CoCu<sub>8</sub> (I4/mmm, #139)
functional: DFT (PBEsol)
transverse sound velocity v<sub>t</sub> of the polycrystalline aggregate: 2.562 km s⁻¹
Debye characteristic temperature from elastic data: 382.8 K

KLaSi(CN<sub>2</sub>)<sub>4</sub> (P2<sub>1</sub>2<sub>1</sub>2, #18)
functional: hybrid DFT (HSE06)
high-frequency dielectric constant: 2.95
optical index n: 1.72
optical birefringence: 0.329
reflectance in the transparent region below the gap: 0.070
electronic contribution to the polarizability: 23.4 Å³ per formula unit

Zr<sub>2</sub>Fe<sub>7</sub> (C2/m, #12)
functional: DFT (r2SCAN)
elastic shear modulus: 64 GPa

tetragonal CuInS<sub>2</sub> (110) covered by monoclinic PbTi<sub>3</sub>O<sub>7</sub> (100)
functional: r2SCAN+rVV10
work of separation per unit area: 0.794 J m-2
shortest interatomic distance across the interface: 2.04 Å
interface dipole barrier: -0.993 eV

SrLa2Ag (P4mm)
functional: SG4
frequency of the lowest Γ-point optical mode (negative values denote imaginary frequencies): 55.03 cm-1

LuV<sub>2</sub>O<sub>6</sub> (P-1, #2)
functional: r2SCAN+U
B<sub>0</sub>: 110 GPa

Au2Al2Bi (I4/mmm)
functional: DFT (r2SCAN)
n(Au 5d) per atom summed over filled states: 9.6
DOS-weighted average of E − E<sub>F</sub> over occupied Au 5d states: -5.75 eV
n(Al 3p) per atom summed over filled states: 2.2
DOS-weighted average of E − E<sub>F</sub> over occupied Al 3p states: -4.60 eV
n(Bi 6s) per atom summed over filled states: 1.9
DOS-weighted average of E − E<sub>F</sub> over occupied Bi 6s states: -10.75 eV

CuAgGa<sub>4</sub>As<sub>2</sub>Te<sub>4</sub> (C222, #21), under 4 GPa
functional: HSEsol
theoretical direct band gap: 0.944 eV

a-HfSiO<sub>4</sub>/largely disordered Sr<sub>3</sub>Al interface, interfacial oxygen 2 nm⁻²
functional: DFT (r2SCAN)
remark: a learned potential made the glass
metal work function after separation from the dielectric: 2.621 eV
work of adhesion W<sub>ad</sub> for rigid separation: 2.470 J m-2

Mg<sub>4</sub>NiRh<sub>6</sub>Bi<sub>6</sub>(211) slab (Im-3m, #229), non-spin-polarized
functional: r2SCAN+rVV10
surface energy γ: 1.0 J m-2

SrCu (P6<sub>3</sub>/mmc, #194)
functional: hybrid DFT (HSE06)
cell volume per atom: 32 A^3/atom

CsPbSb (P6<sub>3</sub>mc, #186)
functional: DFT (PBEsol)
Debye characteristic temperature from elastic data: 126.4 K

melt-quenched amorphous 75.4Ta<sub>2</sub>O<sub>5</sub>-24.6HfO<sub>2</sub> (mol%)
functional: r2SCAN+rVV10
remark: a learned potential made the glass
density: 7.442 g/cm³
modulus of elasticity in tension: 91.895 GPa
⟨CN_cation⟩: 5.707
mean bond distance: 1.976 Å
energy of formation: -3.099 eV/atom

ordered Si<sub>0.5</sub>Ge<sub>0.5</sub> (P6<sub>3</sub>mc, #186), (10-10)-plane biaxial strain: -0.5%
functional: GFN1-xTB (tight binding)
frequency of the lowest Γ-point optical mode (negative values denote imaginary frequencies): 52.80 cm-1

C<sub>7</sub>H<sub>10</sub>Cl<sub>3</sub>NO<sub>4</sub> (P3<sub>1</sub>, #144)
functional: r2SCAN+rVV10
shortest H–O bond length: 1.01 Å
shortest H–N bond length: 1.03 Å
shortest C–H bond length: 1.09 Å
shortest C–O bond length: 1.22 Å
smallest carbon–carbon separation d<sub>min</sub>: 1.52 Å
shortest C–Cl bond length: 1.78 Å

BaLaAu<sub>2</sub>Sn<sub>2</sub> (P-3m1, #164)
functional: DFT (r2SCAN)
B<sub>0</sub>: 56 GPa

CsDyS<sub>2</sub> (P6<sub>3</sub>/mmc, #194)
functional: r2SCAN+rVV10
maximum acousto-optical figure of merit n⁶p²/(ρv³) for longitudinal sound waves: 9.74 10⁻¹⁵ s³/kg
maximum n⁷p²/(ρv) for Brillouin scattering: 333 10⁻⁹ m² s/kg
pressure coefficient of the mean refractive index: 14.02 10⁻³ per GPa
max. stress optical coefficient (SOC): 5.38 per TPa

Zr3GaC2 (P63/mmc)
functional: DFT (r2SCAN)
theoretical band gap: 0.0 eV

HfAu4 (I4/m), +1% uniaxial strain along [001]
functional: DFT (r2SCAN)
frequency of the lowest Γ-point optical mode (negative values denote imaginary frequencies): 71.65 cm-1

YCo<sub>3</sub>Sn<sub>2</sub> (P6/mmm, #191)
functional: DFT (r2SCAN)
elastic shear modulus: 69.8 GPa
modulus of elasticity in tension: 174 GPa
Poisson ratio: 0.24
density: 7.94 g/cm³
modulus of hydrostatic compression: 112 GPa
universal anisotropy: 0.12

bismuth chloride (P-31m, #162)
functional: r2SCAN shifted to the HSE06 gap with spin–orbit coupling
static index of refraction (electronic only): 2.13
high-frequency dielectric constant: 4.53
refractive index at 589 nm: 2.26
birefringence in the long-wavelength limit: 0.074
birefringence (λ = 589 nm): 0.091
Abbe value: 11

Ba5Ga2Al3Pb (P-6m2)
functional: DFT (r2SCAN)
average Bader volume per Ba atom: 30.6 Å^3
average Bader volume per Ga atom: 34.8 Å^3
average Bader volume per Al atom: 22.5 Å^3
average Bader volume per Pb atom: 59.7 Å^3

BaSrZrTiN4 (P4mm)
functional: DFT (r2SCAN)
net magnetic moment μ: 0.0 μB per atom

chalcopyrite cadmium germanium phosphide, uniaxial [001] strain of -1.5%, laterally clamped
functional: DFT (r2SCAN)
E<sub>strained</sub> − E<sub>unstrained</sub>: 1.600 meV atom⁻¹
axial stress under uniaxial loading (tensile positive): -1.528 GPa